Simulation summary

* FeCrV<sub>6</sub> [P4/mmm]: PBEsol conventional cell volume 97.22 Å³, number of atoms in the cell 8, volume per atom 12.15 Å³
* PtSeTe [P2<sub>1</sub>/m]: rVV10 conventional cell volume 145.4 Å³, number of formula units Z 2
* AuRh<sub>4</sub>Nb<sub>5</sub> [P4/mmm]: r2SCAN conventional cell volume 159.7 Å³, number of formula units Z 1
* ZrK<sub>2</sub>O<sub>3</sub> [P6<sub>3</sub>/mcm]: HSE06+D3 conventional cell volume 352.8 Å³, number of atoms in the cell 24
* ordered Sc<sub>2</sub>Si<sub>0.5</sub>Ge<sub>0.5</sub>S [I-4m2]: PET-OMat-S (machine-learned potential) conventional cell volume (16 atoms) 309.0 Å³, volume per atom 19.31 Å³
* MnVP [P4/nmm]: r²SCAN+rVV10 conventional cell volume 72.66 Å³, number of atoms in the cell 6
* Cr2As [Fm-3m]: PET-OMat-S (machine-learned potential) (remark: not the ground state) conventional cell volume 188.5 Å³, number of atoms in the cell 12, volume per atom 15.71 Å³
* cubic CdTe: AM05 conventional cell volume (Z = 4) 277.3 Å³, volume per atom 34.66 Å³